crystal	space group	case	theory	result
La6Au2In	Immm	-	r²SCAN	hull distance 55 meV atom⁻¹; crystal binding energy relative to isolated atoms 4.18 eV atom⁻¹; density of states at the Fermi level 1.24 per eV per atom; band value of the electronic specific heat coefficient 26.28 mJ/(mol K²); calculated density 7.54 g/cm³; heat of formation with spin-orbit effects included -0.552 eV atom⁻¹
cubic Y₆MgTe₈	Fm3̄m, no. 225	-	r2SCAN+rVV10	hull distance 35 meV atom⁻¹; crystal binding energy relative to isolated atoms 4.73 eV atom⁻¹; density of states at the Fermi level 0.28 per eV per atom; band value of the electronic specific heat coefficient 10.1 mJ/(mol K²); calculated density 5.73 g/cm³; heat of formation with spin-orbit effects included -1.529 eV atom⁻¹
cubic Ru₂Si	Fm3̄m, no. 225	at 4 GPa	PBEsol+DMFT	γel 9.243 mJ/(mol K²)
trigonal Sr₃NiBi₂O₉	P3̄m1, no. 164	-	PBEsol+DMFT	γel 3.12 mJ/(mol K²)